First-principles data

* BaLaNiTe$_3$ [Cmcm, #63]: r2SCAN+rVV10 field gradient Vzz (Ba) -3.68 ×10²¹ V/m², field gradient's asymmetry (Ba) 0.37, quadrupole coupling size (Ba) 21.0 MHz, highest NQR line (Ba) 10.8 MHz, field gradient Vzz (La) 3.01 ×10²¹ V/m², field gradient's asymmetry (La) 0.35
* Pd4PtSb2 [P4/mmm]: DFT (r2SCAN) field gradient Vzz (Pd) -3.89 ×10²¹ V/m², field gradient's asymmetry (Pd) 0.93, quadrupole coupling size (Pd) 62.1 MHz, highest NQR line (Pd) 16.6 MHz
* CaRh$_2$Cu$_4$ [I4/mmm, #139]: DFT (r2SCAN) field gradient Vzz (Ca) 0.64 ×10²¹ V/m², field gradient's asymmetry (Ca) 0.00, quadrupole coupling size (Ca) 0.636 MHz, highest NQR line (Ca) 0.136 MHz, field gradient Vzz (Rh) 4.41 ×10²¹ V/m², field gradient's asymmetry (Rh) 0.00
* Sc$_2$Zn$_{15}$In$_2$ [R-3m, #166]: DFT (r2SCAN) field gradient Vzz (Sc) 0.62 ×10²¹ V/m², field gradient's asymmetry (Sc) 0.00, quadrupole coupling size (Sc) 3.31 MHz, highest NQR line (Sc) 0.710 MHz, field gradient Vzz (In) -8.60 ×10²¹ V/m², field gradient's asymmetry (In) 0.00
* Ni$_3$Pt$_4$Al$_2$ [C2/m, #12]: DFT (r2SCAN) field gradient Vzz (Al) -0.81 ×10²¹ V/m², field gradient's asymmetry (Al) 0.99, quadrupole coupling size (Al) 2.88 MHz, highest NQR line (Al) 0.765 MHz
* Mg$_3$Cu$_4$Ga$_2$ [C2/m, #12]: DFT (r2SCAN) field gradient Vzz (Ga) 12.0 ×10²¹ V/m², field gradient's asymmetry (Ga) 0.35, quadrupole coupling size (Ga) 49.4 MHz, highest NQR line (Ga) 25.2 MHz
* Ag$_5$PTe$_6$ [C2/m, #12]: r2SCAN+rVV10 field gradient Vzz (P) 0.33 ×10²¹ V/m², field gradient's asymmetry (P) 0.27
* Ag$_2$Zn$_5$Ga [I4mm, #107]: DFT (r2SCAN) field gradient Vzz (Ag) 0.58 ×10²¹ V/m², field gradient's asymmetry (Ag) 0.99, field gradient Vzz (Ga) -4.94 ×10²¹ V/m², field gradient's asymmetry (Ga) 0.00, quadrupole coupling size (Ga) 20.4 MHz, highest NQR line (Ga) 10.2 MHz
* Mg2Pd2Si [C2/c]: DFT (r2SCAN) field gradient Vzz (Mg) 1.13 ×10²¹ V/m², field gradient's asymmetry (Mg) 0.95, quadrupole coupling size (Mg) 5.41 MHz, highest NQR line (Mg) 1.44 MHz, field gradient Vzz (Pd) -11.5 ×10²¹ V/m², field gradient's asymmetry (Pd) 0.42
* Ca$_5$Au$_6$Zn [Immm, #71]: DFT (r2SCAN) field gradient Vzz (Zn) -1.67 ×10²¹ V/m², field gradient's asymmetry (Zn) 0.17, quadrupole coupling size (Zn) 4.93 MHz, highest NQR line (Zn) 1.47 MHz
* Ag$_4$Au$_4$Al [I4/mmm, #139]: DFT (r2SCAN) field gradient Vzz (Ag) 0.92 ×10²¹ V/m²
* C$_{17}$H$_{10}$ClF$_4$N$_3$ [P-1, #2]: r2SCAN+rVV10 field gradient Vzz (Cl) 34.7 ×10²¹ V/m², field gradient's asymmetry (Cl) 0.22, quadrupole coupling size (Cl) 68.6 MHz, highest NQR line (Cl) 34.6 MHz
* CoHf3S6 [R-3]: DFT (r2SCAN) field gradient Vzz (Co) 1.36 ×10²¹ V/m², field gradient's asymmetry (Co) 0.00, quadrupole coupling size (Co) 13.8 MHz, highest NQR line (Co) 2.95 MHz, field gradient Vzz (S) 2.90 ×10²¹ V/m², field gradient's asymmetry (S) 0.39
* SrNiF$_5$ [P2$_1$2$_1$2$_1$, #19]: r2SCAN+U field gradient Vzz (Sr) 2.76 ×10²¹ V/m², field gradient's asymmetry (Sr) 0.82, quadrupole coupling size (Sr) 20.3 MHz, highest NQR line (Sr) 3.20 MHz, field gradient Vzz (Ni) -10.5 ×10²¹ V/m², field gradient's asymmetry (Ni) 0.24
* HfZr2NiRh2In3 [Amm2]: DFT (r2SCAN) field gradient Vzz (Hf) 14.8 ×10²¹ V/m², field gradient's asymmetry (Hf) 0.12, quadrupole coupling size (Hf) 1203 MHz, highest NQR line (Hf) 257 MHz, field gradient Vzz (Zr) 4.54 ×10²¹ V/m², field gradient's asymmetry (Zr) 0.21
* Sc$_2$HfTiN$_4$ [P2/m, #10]: DFT (r2SCAN) field gradient Vzz (Hf) -0.82 ×10²¹ V/m², field gradient's asymmetry (Hf) 0.33, quadrupole coupling size (Hf) 66.7 MHz, highest NQR line (Hf) 14.1 MHz, field gradient Vzz (Ti) -0.47 ×10²¹ V/m², field gradient's asymmetry (Ti) 0.75
* Ba2FeSbS5 [Pnma]: r2SCAN+rVV10 field gradient Vzz (Sb) -21.6 ×10²¹ V/m², field gradient's asymmetry (Sb) 0.35, quadrupole coupling size (Sb) 283 MHz, highest NQR line (Sb) 83.1 MHz
* Y3RuAl3Ge2 [P-62m]: DFT (r2SCAN) field gradient Vzz (Y) 2.92 ×10²¹ V/m², field gradient's asymmetry (Y) 0.75, field gradient Vzz (Ru) 0.92 ×10²¹ V/m², field gradient's asymmetry (Ru) 0.00, quadrupole coupling size (Ru) 10.2 MHz, highest NQR line (Ru) 3.06 MHz
* K$_3$CdB$_5$O$_{10}$ [P2$_1$/c, #14]: DFT (r2SCAN) field gradient Vzz (Cd) 7.06 ×10²¹ V/m², field gradient's asymmetry (Cd) 0.90
* K$_3$Na$_8$Fe(NO$_3$)$_2$(SO$_4$)$_6$·6H$_2$O [R-3, #148]: r2SCAN+U+rVV10 field gradient Vzz (K) -1.43 ×10²¹ V/m², field gradient's asymmetry (K) 0.43, quadrupole coupling size (K) 2.09 MHz, highest NQR line (K) 1.08 MHz, field gradient Vzz (Fe) 0.27 ×10²¹ V/m², field gradient's asymmetry (Fe) 0.00
* AgTe$_3$I [Pmna, #53]: r2SCAN+rVV10 field gradient Vzz (Ag) -3.50 ×10²¹ V/m², field gradient's asymmetry (Ag) 0.35, field gradient Vzz (I) 22.9 ×10²¹ V/m², field gradient's asymmetry (I) 0.70, quadrupole coupling size (I) 381 MHz, highest NQR line (I) 106 MHz
* Hf$_2$ZrNbN [P4/mmm, #123]: DFT (r2SCAN) field gradient Vzz (N) 0.50 ×10²¹ V/m², field gradient's asymmetry (N) 0.00, quadrupole coupling size (N) 0.246 MHz, highest NQR line (N) 0.184 MHz
* K2YNpTe4 [P2/m]: r2SCAN+rVV10 field gradient Vzz (Y) 0.50 ×10²¹ V/m², field gradient's asymmetry (Y) 0.66
* Y$_2$Sc$_2$CSb$_2$ [I4/mmm, #139]: DFT (r2SCAN) field gradient Vzz (C) 1.05 ×10²¹ V/m², field gradient's asymmetry (C) 0.00, field gradient Vzz (Sb) -0.29 ×10²¹ V/m², field gradient's asymmetry (Sb) 0.00, quadrupole coupling size (Sb) 3.87 MHz, highest NQR line (Sb) 1.16 MHz